| crystal | symmetry | functional | remark | magnetic moment [μB per formula unit] |
|---|---|---|---|---|
| Mg3Hg2Te5 | I-4m2 | r2SCAN+rVV10 | - | 0.00 |
| tetragonal CuMg2GaS4 | I-42m, tetragonal | HSEsol | - | 0.00 |
| hexagonal PuGa2 | P6/mmm, hexagonal | DFT-r2SCAN | - | 5.65 |
| CoCl2 | C2/m | PBE+D2 | not the ground state | 0.00 |
| trigonal Fe7Ni2 | P-3m1, trigonal | DFT (LDA) | - | 18.52 |
| orthorhombic V2WMoS8 | Imm2, orthorhombic | DFT (LDA) | - | 0.00 |
| SrBiO2Br | P21/m | DFT-PBE | - | 0.00 |
| orthorhombic CsMg4Bi3 | Cmcm, orthorhombic | r2SCAN+rVV10 | - | 0.00 |
| monoclinic BiScSiO5 | P2_1/c, monoclinic | DFT-r2SCAN | - | 0.00 |
| inverse spinel magnesium orthostannate | Imma, orthorhombic | r2SCAN+rVV10 | - | 0.00 |
| VRuCuZn | F-43m | EV93 | another spin order may be lower | 0.86 |
| monoclinic Mg2Sn2AsP3 | C2, monoclinic | DFT-r2SCAN | - | 0.00 |
| TiPd2 | I4/mmm | DFT-PBEsol | - | 0.00 |
| Ti3VMo | C2/m | DFT-r2SCAN | - | 0.00 |
| Zn3O2(OH)2 | P-3m1 | DFT-r2SCAN | - | 0.00 |
| rhombohedral Li3IrF6 | R3, rhombohedral | DFT-r2SCAN | - | 0.00 |
| monoclinic Ti2Ge3O10 | Cm, monoclinic | DFT-PBEsol | - | 0.00 |
| monoclinic YMn3Al9 | C2/m, monoclinic | DFT-r2SCAN | - | 0.00 |
| orthorhombic Pa7Fe | Cmcm, orthorhombic | DFT-PBEsol | - | 0.00 |
| orthorhombic Tb2NiGa | Amm2, orthorhombic | DFT-r2SCAN | 4f moments left out | 0.00 |
| trigonal Nb2MoWFe8 | P3m1, trigonal | DFT (LDA) | another spin order may be lower | 2.40 |
| rhombohedral MnTa2O6 (manganese tantalate) | R3, rhombohedral | DFT-PBE | - | 0.00 |
| Gd2Mn2I | P63/mmc | DFT-PBE | - | 14.01 |
| trigonal Sc2C (discandium carbide) | P-3m1, trigonal | rev-vdW-DF2 | - | 0.00 |
| tetragonal RbHg2F6 | P4/m, tetragonal | DFT-r2SCAN | - | 0.00 |
| Ta6CN2 | P-31m | DFT-r2SCAN | - | 0.00 |
| monoclinic Ga3BN4 | Cm, monoclinic | r2SCAN+rVV10 | - | 0.00 |
| monoclinic Na4Ni5Pd | Cm, monoclinic | DFT-PBEsol | another spin order may be lower | 1.93 |
| rhombohedral Sr2AsBr | R-3m, rhombohedral | DFT-r2SCAN | - | 0.00 |
| orthorhombic Co3V2O8 (cobalt orthovanadate) | Cmce, orthorhombic | r2SCAN+U | - | 9.00 |
| tetragonal CuCd2InS4 | I-42m, tetragonal | DFT-r2SCAN | - | 0.00 |
| monoclinic SrCeI4 | C2/c, monoclinic | DFT (LDA) | other calculations of this phase find no net moment | 1.39 |